First-principles data

tetragonal GaH<sub>2</sub>F in P4/mmm, tetragonal by PW91 => unit-cell volume (4 atoms) 48.02 Å³
orthorhombic Sr<sub>3</sub>Al<sub>2</sub>Ge<sub>2</sub> in Immm, orthorhombic by r2SCAN => cell volume V 396.8 Å³, number of atoms in the cell 14, volume per atom 28.34 Å³
CsCl-type FeTi by PBEsol => volume of the unit cell (2 atoms) 24.71 Å³
rhombohedral CsLaTl<sub>2</sub>I<sub>6</sub> in R3, rhombohedral by r2SCAN => cell volume V (hexagonal axes, Z = 3) 1575 Å³